Crystal & Symmetry & Method & Result \\
\hline
NbRhSb & F-43m & LDA & volume of the unit cell (12 atoms) 227.7 Å³; volume per atom 18.98 Å³ \\
monoclinic RbBi5Nb4O18 & No. 8 & r²SCAN+rVV10 & volume of the unit cell 771.7 Å³; number of formula units Z 2 \\